Computed values

With DFT (r2SCAN), we obtain for Mg2CoIr5B2 [P4/mbm] a mean force-constant self-term for Mg of 102 N/m, a mean force-constant self-term for Co of 183 N/m, a mean force-constant self-term for Ir of 237 N/m and a mean force-constant self-term for B of 179 N/m.
With hybrid DFT (HSE06), we obtain for Sr2Ca2Mg2Sb3As [Cm] a ρ_calc of 4.023 g/cm^3, a ⟨dNN⟩ of 2.930 Å, a unit cell dimension a of 17.67 Å, a lattice constant b of 4.609 Å, a unit-cell edge length c of 7.544 Å and a β (conventional cell) of 90.35 deg.